First-principles data

formula; symmetry; case; method; result
Sc8Ga2Sn; C2/m; -; r²SCAN; "electrons per atom (filled shells, Sc 3d) 1.9; band centre from the Fermi level (filled shells, Sc 3d) -1.17 eV; electrons per atom (filled shells, Ga 4s) 1.3; band centre from the Fermi level (filled shells, Ga 4s) -6.54 eV; electrons per atom (filled shells, Ga 4p) 2.9; band centre from the Fermi level (filled shells, Ga 4p) -2.00 eV"
SmScO3; Pnma, No. 62; -; PBE0; bulk modulus 177 GPa
Y2TeSeS; C2/m, No. 12; -; r2SCAN+rVV10; "field gradient Vzz (Te) 2.74 ×10²¹ V/m²; field gradient's asymmetry (Te) 0.68; field gradient Vzz (Se) 1.08 ×10²¹ V/m²; field gradient's asymmetry (Se) 0.43; field gradient Vzz (S) 0.67 ×10²¹ V/m²; field gradient's asymmetry (S) 0.70"
Ca2ScTaO6; P2_1/c, No. 14; -; r²SCAN; "field gradient Vzz (Ca) -2.33 ×10²¹ V/m²; field gradient's asymmetry (Ca) 0.20; quadrupole coupling size (Ca) 2.30 MHz; highest NQR line (Ca) 0.491 MHz; field gradient Vzz (Sc) 0.63 ×10²¹ V/m²; field gradient's asymmetry (Sc) 0.90"
CsRuH2Cl8; C2/m; -; r2SCAN+rVV10; "electrons per atom (filled shells, Cs 5p) 6.0; band centre from the valence band top (filled shells, Cs 5p) -6.26 eV; electrons per atom (filled shells, Ru 4d) 6.0; band centre from the valence band top (filled shells, Ru 4d) -3.69 eV; electrons per atom (filled shells, H 1s) 0.4; band centre from the valence band top (filled shells, H 1s) -5.36 eV"
La3AsO3; C2/m; (100) surface, ending in O over La, from the bulk band edges; HSE06; surface ionization energy 2.86 eV
Y2Mo2C3; C2/m, No. 12; (001) slab, terminated by Mo over C; r²SCAN; tensile surface stress averaged over directions 0.2 N/m
ZnSeO4; Cmcm, No. 63; -; r²SCAN; "electron mass (along a) 0.32 m_e; electron mass (along b) 0.42 m_e; electron mass (along c) 0.48 m_e"